Computed values

When AgNaCsSeCl (space group Cmc21, #36) is calculated with r²SCAN+rVV10, the total spin moment per formula unit is 0.00 μB.
We ran r2SCAN meta-GGA on Sr(N3)2 (space group I41/amd) and found that its total spin moment per formula unit is 0.00 μB.
When strontium oxide (SrO) (space group P63/mmc, #194) is calculated with r2SCAN meta-GGA, the total spin moment per formula unit is 0.00 μB.
When BeCr4B4 (space group C2/m, #12) is calculated with r2SCAN meta-GGA, the total spin moment per formula unit is 0.00 μB.
When Ni3CoFe3 (space group Imm2, #44) is calculated with GGA-PBEsol (remark: another spin order may be lower), the total spin moment per formula unit is 10.93 μB.
We ran r2SCAN meta-GGA on L12 Pd3V and found that its total spin moment per formula unit is 0.00 μB.
When NiMnO5P (space group C2/c, #15) is calculated with r2SCAN meta-GGA, the total spin moment per formula unit is 2.0 μB.
We ran r2SCAN meta-GGA on Be2Pd (space group Fd-3m, #227) and found that its total spin moment per formula unit is 0.00 μB.
When cubic perovskite KMnF3 (space group Pm-3m) is calculated with GGA-PBEsol (remark: in its own antiferromagnetic order), the total spin moment per formula unit is 0.00 μB.
We ran r2SCAN meta-GGA on Mn3Fe2Ir2Ga (space group P-4m2) and found that its total spin moment per formula unit is 2.42 μB.
We ran r2SCAN meta-GGA on Ir2Pd4Ge (space group P4/mmm) (remark: the magnetic order is undecided) and found that its total spin moment per formula unit is 0.00 μB.
When BaO2H2(O2) (space group C2/c) is calculated with r2SCAN meta-GGA, the total spin moment per formula unit is 0.00 μB.
When Ba40NbGeBi14O16 (space group I4/mmm, #139) is calculated with r²SCAN+rVV10, the total spin moment per formula unit is 0.00 μB.
We ran r2SCAN meta-GGA on BeLa2O4 (space group I4/mmm, #139) and found that its total spin moment per formula unit is 0.00 μB.
When O3-cobalt dioxide is calculated with r2SCAN meta-GGA (remark: other calculations of this phase find no net moment), the total spin moment per formula unit is 1.00 μB.
We ran r²SCAN+rVV10 on AlO4N (space group P2/c, #13) and found that its total spin moment per formula unit is 0.00 μB.
When CuPt8Cr2Mg (space group P4/mmm, #123) is calculated with r2SCAN meta-GGA, the total spin moment per formula unit is 0.00 μB.
We ran HSE06 hybrid DFT on magnesium tungstate (MgWO4) (space group P63mc, #186) and found that its total spin moment per formula unit is 0.00 μB.
When CsV3Sn4Sb (space group P6/mmm) is calculated with r2SCAN meta-GGA, the total spin moment per formula unit is 0.00 μB.
When ReTa (space group Pm-3m, #221) is calculated with r2SCAN meta-GGA, the total spin moment per formula unit is 0.00 μB.
We ran r2SCAN meta-GGA on VFe2NiO6 (space group C2, #5) and found that its total spin moment per formula unit is 0.00 μB.
We ran r2SCAN meta-GGA on CoFe3LuB (space group P6/mmm, #191) and found that its total spin moment per formula unit is 0.00 μB.
We ran r2SCAN meta-GGA on Au5MnY3 (space group R-3, #148) and found that its total spin moment per formula unit is 0.00 μB.
We ran r²SCANh on NbCuN2 (space group R-3m, #166) and found that its total spin moment per formula unit is 0.00 μB.
When VSrO3 (space group P4/mbm, #127) is calculated with r²SCAN+U, the total spin moment per formula unit is 0.00 μB.
When BeAg2SiTe4 (space group I-4, #82) is calculated with r2SCAN meta-GGA, the total spin moment per formula unit is 0.00 μB.
When strontium germanate (SrGeO3) (space group P212121, #19) is calculated with r2SCAN meta-GGA, the total spin moment per formula unit is 0.00 μB.
When Ru2TiZrN4 (space group Pmmm, #47) is calculated with GGA-PBEsol (remark: another spin order may be lower), the total spin moment per formula unit is 0.68 μB.
We ran HSE06 hybrid DFT on V2MoSe4Te2 (space group P3m1) (remark: other calculations of this phase find no net moment) and found that its total spin moment per formula unit is 2.05 μB.
We ran r2SCAN meta-GGA on Cu4Ni5Co (space group P4/mmm, #123) (remark: another spin order may be lower) and found that its total spin moment per formula unit is 4.17 μB.
When Li6Co5P8O28 (space group P-1, #2) is calculated with r²SCAN+U (remark: the magnetic order is undecided), the total spin moment per formula unit is 3.00 μB.
We ran r²SCAN+U on FeMgCuO3 (space group P2/m, #10) and found that its total spin moment per formula unit is 0.00 μB.